First-principles data

monoclinic ZrPd2Pt8 (space group C2/m)
functional: r2SCAN
Zr 4d partial density of states at the Fermi level per eV per Zr atom: 0.18
Pd 4d partial density of states at the Fermi level per eV per Pd atom: 1.13
Pt 5d partial density of states at the Fermi level per eV per Pt atom: 1.17